DFT results

We ran r2SCAN shifted to the HSE06 gap on CsCrO3(OH) (P21/c) and found that its onset of direct absorption at 1 per μm is 4.42 eV, its theoretical onset above band gap is 0.04 eV, its onset of direct absorption at 10 per μm is 4.60 eV, its direct absorption at 589 nm is 0.00 per μm and its efficiency of an ideal solar cell 0.5 μm thick by direct absorption is 0.0 %.

When CsLiZnCl4 (P21/m) is calculated with r2SCAN+rVV10 shifted to the HSE06 gap, the onset of direct absorption at 1 per μm is 6.11 eV, the theoretical onset above band gap is 0.26 eV, the onset of direct absorption at 10 per μm is 6.91 eV, the direct absorption at 589 nm is 0.00 per μm and the efficiency of an ideal solar cell 0.5 μm thick by direct absorption is 0.0 %.

We ran r2SCAN shifted to the HSE06 gap on RaCa6O(PO4)4 (R-3m) and found that its onset of direct absorption at 1 per μm is 6.23 eV, its theoretical onset above band gap is 0.19 eV, its onset of direct absorption at 10 per μm is 7.58 eV, its direct absorption at 589 nm is 0.00 per μm and its efficiency of an ideal solar cell 0.5 μm thick by direct absorption is 0.0 %.

We ran r2SCAN+rVV10 shifted to the HSE06 gap on C7H5FO2 (P21/c) and found that its onset of direct absorption at 1 per μm is 4.49 eV, its theoretical onset above band gap is 0.12 eV, its onset of direct absorption at 10 per μm is 4.51 eV, its direct absorption at 589 nm is 0.00 per μm and its efficiency of an ideal solar cell 0.5 μm thick by direct absorption is 0.0 %.

We ran r2SCAN+rVV10 shifted to the HSE06 gap on C6H8N4O4 (Cc) and found that its onset of direct absorption at 1 per μm is 3.84 eV, its theoretical onset above band gap is 0.07 eV, its onset of direct absorption at 10 per μm is 4.57 eV, its direct absorption at 589 nm is 0.00 per μm and its efficiency of an ideal solar cell 0.5 μm thick by direct absorption is 0.1 %.

When Li2SnTeO6 (Pnn2) is calculated with r2SCAN shifted to the HSE06 gap, the onset of direct absorption at 1 per μm is 4.85 eV, the theoretical onset above band gap is 0.64 eV, the onset of direct absorption at 10 per μm is 5.48 eV, the direct absorption at 589 nm is 0.00 per μm and the efficiency of an ideal solar cell 0.5 μm thick by direct absorption is 0.0 %.

We ran r2SCAN+rVV10 shifted to the HSE06 gap on C4H10Cl2FeN2 (C2/c) and found that its onset of direct absorption at 1 per μm is 3.77 eV, its theoretical onset above band gap is 0.02 eV, its onset of direct absorption at 10 per μm is 6.86 eV, its direct absorption at 589 nm is 0.00 per μm and its efficiency of an ideal solar cell 0.5 μm thick by direct absorption is 0.3 %.

When NaLiPaBr6 (P-31c) is calculated with r2SCAN+rVV10 shifted to the HSE06 gap, the onset of direct absorption at 1 per μm is 4.59 eV, the theoretical onset above band gap is 1.24 eV, the onset of direct absorption at 10 per μm is 5.91 eV, the direct absorption at 589 nm is 0.00 per μm and the efficiency of an ideal solar cell 0.5 μm thick by direct absorption is 0.3 %.

When LiSO3F (C2/m) is calculated with r2SCAN+rVV10 shifted to the HSE06 gap, the onset of direct absorption at 1 per μm is 9.24 eV, the theoretical onset above band gap is 1.06 eV, the onset of direct absorption at 10 per μm is 9.87 eV, the direct absorption at 589 nm is 0.00 per μm and the efficiency of an ideal solar cell 0.5 μm thick by direct absorption is 0.0 %.

When Mn5(SO4)(OH)8 (P-1) is calculated with r2SCAN+U shifted to the HSE06 gap, the onset of direct absorption at 1 per μm is 4.67 eV, the theoretical onset above band gap is 0.99 eV, the onset of direct absorption at 10 per μm is 5.95 eV, the direct absorption at 589 nm is 0.00 per μm and the efficiency of an ideal solar cell 0.5 μm thick by direct absorption is 0.0 %.

We ran r2SCAN+rVV10 shifted to the HSE06 gap on C12H10O12Pb3 (C2/c) and found that its onset of direct absorption at 1 per μm is 5.41 eV, its theoretical onset above band gap is 0.11 eV, its onset of direct absorption at 10 per μm is 5.67 eV, its direct absorption at 589 nm is 0.00 per μm and its efficiency of an ideal solar cell 0.5 μm thick by direct absorption is 0.0 %.

We ran r2SCAN shifted to the HSE06 gap on Cs2GdYO4 (P-3m1) and found that its onset of direct absorption at 1 per μm is 4.54 eV, its theoretical onset above band gap is 0.34 eV, its onset of direct absorption at 10 per μm is 5.65 eV, its direct absorption at 589 nm is 0.00 per μm and its efficiency of an ideal solar cell 0.5 μm thick by direct absorption is 0.0 %.